First-principles data

r²SCAN run on orthorhombic HfNi2Sc3 (space group Pmc2_1, #26) finished: hull distance = 27 meV/atom, cohesive energy E_c = 4.95 eV atom⁻¹, electronic density of states at the Fermi level N(E_F) = 0.90 per eV per atom, unenhanced Sommerfeld coefficient γ = 12.66 mJ/(mol K²), density = 6.48 g/cm³, E_form (SOC) = -0.328 eV atom⁻¹